Computed values

Within HSE06 hybrid DFT, a (11-20)-oriented surface of mercury zinc sulfide (Hg2ZnS3) [P3m1, trigonal] (Hg2ZnS3-terminated, with Hg2ZnS3 beneath, from the bulk band edges) is found to have a surface ionization energy of 6.08 eV.
Within r²SCAN+rVV10, a (011)-oriented surface of strontium lanthanum silver telluride (SrLaAgTe3) [Cmcm, orthorhombic] (Ag-terminated, with Te beneath, from the bulk band edges) is found to have a surface ionization energy of 5.56 eV.
Within DFT (PBEsol), Se substituting for S in a sheet of HfS2 (1 in 24) is found to have an ionization potential of 6.26 eV.
The (100) surface of spinel CdIn2O4 [Fd-3m] was studied in r2SCAN meta-GGA, where its surface ionization energy equals 5.87 eV.
The (110) surface of C15H16AgN3O3S [P-1] (ending in 2 H (out of C2H5S) over half a plane of C, C2H3S (out of C2H5S) and C3H, from the bulk band edges) was studied in HSE06 hybrid DFT, where its surface ionization energy equals 5.60 eV.
Within HSE12, the (001) surface of BaSn2O3 [Imma] (5.1 Å film) is found to have a surface ionization energy of 4.88 eV.
Ca2Ge3O8(31-1) [C2/m, monoclinic] was studied in r2SCAN meta-GGA, where its surface ionization energy equals 6.77 eV.
The (12-1) surface of BaMn(PO4)F2 [P21/c] (ending in F over F (out of OF), O, 2 Mn and O, from the bulk band edges) was studied in HSE06 hybrid DFT, where its surface ionization energy equals 7.75 eV.
Within r²SCAN+rVV10, Sb16Se21S3(-112) [P-1, triclinic] (Se3S-terminated, with Sb8Se6 beneath, from the bulk band edges) is found to have a surface ionization energy of 5.35 eV.
SrGeF6(11-20) [R-3m, rhombohedral] (10.7 Å film) was studied in HSEsol, where its surface ionization energy equals 11.07 eV.
Within HSE06 hybrid DFT, a (001)-oriented surface of gallium tin telluride (Ga2SnTe) [I-42d, tetragonal] (terminated by a half layer of Ga, with SnTe beneath, from the bulk band edges) is found to have a surface ionization energy of 4.52 eV.
A (010)-oriented surface of lithium tantalum oxide (Li5TaO5) [C2/m, monoclinic] was studied in r²SCAN+rVV10, where its surface ionization energy equals 5.73 eV.
Within r²SCAN+U, beta-VO5S(011) [Pnma, orthorhombic] (terminated by a half layer of O, with S, a half layer of O and 2 O beneath, from the bulk band edges) is found to have a surface ionization energy of 8.80 eV.
Within r²SCAN+rVV10, the (100) surface of ZnCN2 [I-4m2] is found to have a surface ionization energy of 5.88 eV.
A (01-12)-oriented surface of lithium tantalum fluoride (LiTaF6) [R-3, rhombohedral] (F-terminated, with 2 F beneath, from the bulk band edges) was studied in HSE06 hybrid DFT, where its surface ionization energy equals 12.11 eV.
Within r2SCAN meta-GGA, pyrochlore Sc2Mn2O7(110) is found to have a surface ionization energy of 6.18 eV.
Zn2Si2AsP3(11-1) [C2, monoclinic] (ZnSiAsP-terminated, with SiP beneath, from the bulk band edges) was studied in HSE06 hybrid DFT, where its surface ionization energy equals 5.77 eV.
A (110)-oriented surface of calcium niobium nitride (Ca2NbN3) [C2/c, monoclinic] (10.8 Å film) was studied in r2SCAN meta-GGA, where its surface ionization energy equals 2.47 eV.
Within HSE06 hybrid DFT, the (1-10) surface of C20H26O16Zn2 [P-1] (ending in O (out of ZnC3HO2) over H, C, O, ZnC3HO (out of ZnC3HO2) and CO, from the bulk band edges) is found to have a surface ionization energy of 6.53 eV.
Within r²SCAN+U+rVV10, NiAs2O4(110) [P42/mbc, tetragonal] is found to have a surface ionization energy of 6.29 eV.
A (010)-oriented surface of calcium vanadium oxide (CaV2O4) [P21/c, monoclinic] (O-terminated, with O and Ca beneath, from the bulk band edges) was studied in HSE06 hybrid DFT, where its surface ionization energy equals 5.18 eV.
AsTeSe(51-2) [C2/m, monoclinic] (terminated by As (out of AsTeSe), with TeSe (out of AsTeSe) and AsTeSe beneath, from the bulk band edges) was studied in HSE06 hybrid DFT, where its surface ionization energy equals 4.74 eV.
CoCl2·H2O(010) [Pna21, orthorhombic] (H-terminated, with O beneath, from the bulk band edges) was studied in r²SCAN+U+rVV10, where its surface ionization energy equals 7.75 eV.
Within r²SCAN+rVV10, a (10-11)-oriented surface of SrCa2Bi2 intermetallic [P-3m1, trigonal] (Ca-terminated, with Bi beneath, from the bulk band edges) is found to have a surface ionization energy of 3.41 eV.
Within r2SCAN meta-GGA, a (001)-oriented surface of strontium tantalum fluoride (SrTaF7) [P21/m, monoclinic] (terminated by a half layer of F, with a half layer of F and TaF2 beneath, from the bulk band edges) is found to have a surface ionization energy of 10.17 eV.
Within r²SCAN+rVV10, a (10-1)-oriented surface of thallium telluride (Tl2Te3) [C2/c, monoclinic] (Te-terminated, with Tl beneath, from the bulk band edges) is found to have a surface ionization energy of 4.75 eV.
The (100) surface of KNa2CrO4 [I-42m] (14.4 Å film) was studied in HISS, where its surface ionization energy equals 6.47 eV.
The (100) surface of SrVN2 [P21/c] (ending in Sr over N, from the bulk band edges) was studied in HSE06 hybrid DFT, where its surface ionization energy equals 1.72 eV.
BaSiP2O8(100) [C2/m, monoclinic] (O-terminated, with O beneath, from the bulk band edges) was studied in r2SCAN meta-GGA, where its surface ionization energy equals 9.23 eV.
Within HSE06 hybrid DFT, a (011)-oriented surface of magnesium vanadium oxide (Mg2V2O7) [C2/c, monoclinic] (terminated by 2 O, with O beneath, from the bulk band edges) is found to have a surface ionization energy of 9.31 eV.
Zn2Ge3O8(210) [P4332, cubic] (O-terminated, with a half layer of Zn and Ge2O3 beneath, from the bulk band edges) was studied in HSE06 hybrid DFT, where its surface ionization energy equals 8.55 eV.
Within r2SCAN meta-GGA, Ba3Nb2O18P4(010) [P-1, triclinic] (terminated by a half layer of BaO2, with O beneath, from the bulk band edges) is found to have a surface ionization energy of 6.62 eV.